First-principles data

Na2PbCl6 (P-31m) | r2SCAN+rVV10 | cell volume per atom 25 Å^3/atom